r²SCAN run on GaSb/Si0.9Mg0.1O1.9 interface (remark: a learned potential made the glass; this method failed its lab check) finished: insulator density = 2.335 g/cm3, electronic contribution to the insulator's dielectric constant = 2.215